First-principles data

According to r²SCAN, AlGeO3 (P-31m) (at 300 K) has a cubic force at classical thermal amplitudes (% of harmonic) of 13, a Γ_4ph as a percentage of Γ_total for heat-carrying phonons of 2 and a 100 × κC/(κP + κC) of 1.